First-principles data

compound	space group	theory	result
vanadium tungsten oxide VWO4	Pbcn	r2SCAN meta-GGA	conventional cell volume (Z = 4) 252.0 Å³; volume per atom 10.50 Å³
Na-Cu-Bi compound Na2CuBi	Cmcm	r2SCAN meta-GGA	conventional cell volume 409.2 Å³; number of formula units Z 4